Calculated properties

r²SCAN + spin-orbit coupling gives conduction-band electrons in Sr2CaBN3 in No. 123 a (S²σ/τ)_max at T = 600 K subject to abs(S) ≥ 100 μV/K of 7.2 ×10¹⁰ W/(m K² s).

HSE06 + spin-orbit coupling predicts that conduction-band electrons in Mg2BN2Br in No. 15 has a (PF/τ)_max (300 K) of 2.4 ×10¹⁰ W/(m K² s), a (PF/τ)_max (600 K) of 6.8 ×10¹⁰ W/(m K² s) and a (PF/τ)_max (900 K) of 12 ×10¹⁰ W/(m K² s).

r²SCAN + spin-orbit coupling predicts that holes in Sr2Bi2O5 in P21/m has a (PF/τ)_max (300 K) of 12 ×10¹⁰ W/(m K² s), a (PF/τ)_max (600 K) of 29 ×10¹⁰ W/(m K² s) and a (PF/τ)_max (900 K) of 36 ×10¹⁰ W/(m K² s).

r²SCAN + spin-orbit coupling gives conduction-band electrons in BaCaSi in No. 129 (remark: The undoped crystal's own electrons and holes change the coefficient by 10 μV/K or more up to 10¹⁸ per cm³ at 300 K, up to 10¹⁹ at 600 K and up to 10¹⁹ at 900 K, and the second set's often at heavier doping and lower temperature too. Those values hang on the gap, and on giving electrons and holes the same relaxation time. r2SCAN usually makes a gap too narrow. HSE06 gives these bands a gap of 0.44 eV) a (PF/τ)_max (300 K) of 2.5 ×10¹⁰ W/(m K² s), a (PF/τ)_max (600 K) of 6.6 ×10¹⁰ W/(m K² s) and a (PF/τ)_max (900 K) of 11 ×10¹⁰ W/(m K² s).